First-principles data

r2SCAN+rVV10 gives C8H8Br2CoN4 [I4122] an average volume of cobalt atoms by Bader partitioning of 10.3 Å^3, an average volume of carbon atoms by Bader partitioning of 10.3 Å^3, an average volume of nitrogen atoms by Bader partitioning of 13.4 Å^3, an average volume of hydrogen atoms by Bader partitioning of 5.5 Å^3 and an average volume of bromine atoms by Bader partitioning of 39.1 Å^3.